DFT results

crystal & symmetry & functional & lowest optical-branch frequency at the BZ center (negative for an imaginary mode) [cm^-1] \\
\hline
Al$_{4}$TiSnO$_{10}$ & #38 & r2SCAN meta-GGA & 145.5 \\